Simulation summary

Ag2VI3O11 [Pbca] | B3LYP | unit cell volume 2177 Å³ | number of atoms in the cell 136 | volume per atom 16.01 Å³
yttrium hafnium niobium oxide (YHfNbO₆) [P2/c] | r²SCAN | conventional cell volume 427.3 Å³ | number of atoms in the cell 36 | volume per atom 11.87 Å³
ZrTi2InB [P4/mmm] | PET-OMat-S (machine-learned potential) | unit cell volume (5 atoms) 88.35 Å³ | volume per atom 17.67 Å³
potassium barium silver telluride (KBa₂Ag₃Te₆) [Immm] | r2SCAN+rVV10 | cell volume V (48 atoms) 1468 Å³